Simulation summary

r²SCAN+rVV10 predicts that Ag$_3$K$_4$Br$_{10}$ (I4/mmm) has a cell volume V of 1046 Å³ and a number of atoms in the cell of 34.
GGA-PBE gives reidite (zirconium(IV) silicate) (I4$_1$/a) a volume of the unit cell (Z = 4) of 241.8 Å³.
r²SCAN predicts that Cu$_3$Ni$_5$W (Amm2) has a unit-cell volume (36 atoms) of 406.1 Å³.
PET-MAD-S 1.6 (machine-learned potential) predicts that CaZn5As4 (P-3m1) has a unit cell volume (10 atoms) of 195.7 Å³.
r²SCANh gives Cu16Cd8Si8TeSe24S7 (Cm) a cell volume (128 atoms) of 2787 Å³.
optB88-vdW gives Y$_2$CF$_2$ (P-3m1) a unit cell volume (Z = 1) of 73.81 Å³.
r²SCAN+rVV10 gives Ga$_2$Cu (Fm-3m) a volume of the unit cell of 187.6 Å³, a number of atoms in the cell of 12 and a volume per atom of 15.63 Å³.
GGA-PBE predicts that Be$_4$CdSTe$_4$ (Imm2) has a unit cell volume of 462.7 Å³ and a number of atoms in the cell of 20.
GGA-PBEsol predicts that Sc$_3$As$_2$Bi (P6$_3$/mmc) has a unit cell volume of 261.6 Å³, a number of atoms in the cell of 12 and a volume per atom of 21.80 Å³.
SevenNet-0 (machine-learned potential) predicts that Ni$_2$Ru$_2$CoRh (Cm) has a unit cell volume of 300.3 Å³ and a number of formula units Z of 4.
MS0 predicts that NiWTa$_2$ (P4/mmm) has a volume of the unit cell of 61.15 Å³, a number of formula units Z of 1 and a volume per atom of 15.29 Å³.
GGA-PBEsol predicts that TiCoLa$_2$O$_6$ (Fm-3m) has a volume of the conventional unit cell (Z = 4) of 454.8 Å³.
r²SCAN predicts that PtHfSi$_2$ (Pmma) has a cell volume of 129.6 Å³ and a number of formula units Z of 2.
GGA-PBEsol gives Rb$_2$P$_5$N (Fmmm) a cell volume V of 971.1 Å³ and a number of atoms in the cell of 32.
RPBE predicts that Rb5Li6B11O22 (C2) has a unit-cell volume (88 atoms) of 1192 Å³ and a volume per atom of 13.55 Å³.
PET-MAD-S 1.6 (machine-learned potential) predicts that Al$_2$Hf$_2$C (R-3m) has a volume of the unit cell (hexagonal axes, 15 atoms) of 262.6 Å³ and a volume per atom of 17.50 Å³.
r²SCAN+rVV10 gives HfPb$_3$SiS$_7$ (P-1) a unit cell volume of 621.4 Å³ and a number of formula units Z of 2.
PET-OMAD-S (machine-learned potential) gives V3Al (Pm-3n) a unit-cell volume of 107.3 Å³, a number of formula units Z of 2 and a volume per atom of 13.41 Å³.
rev-vdW-DF2 gives CuSnZn2O4 (Imm2) a volume of the conventional unit cell of 252.7 Å³, a number of formula units Z of 2 and a volume per atom of 15.80 Å³.
HSE gives pyrite-type SnN$_2$ a unit-cell volume (Z = 4) of 129.5 Å³ and a volume per atom of 10.80 Å³.
rVV10 gives SnSb$_2$Se$_2$Te$_2$ (R3m) a unit cell volume (hexagonal axes) of 658.5 Å³, a number of atoms in the cell of 21 and a volume per atom of 31.36 Å³.
DFT-LDA gives SrZnSn (P-6m2) a volume of the unit cell (3 atoms) of 79.57 Å³.
r²SCAN gives Hg$_4$SeTe$_3$ (P3m1) a conventional cell volume of 273.0 Å³, a number of formula units Z of 1 and a volume per atom of 34.13 Å³.
r²SCAN predicts that Zn$_2$AgAu$_2$Sr (C2/m) has a unit cell volume (Z = 2) of 247.7 Å³.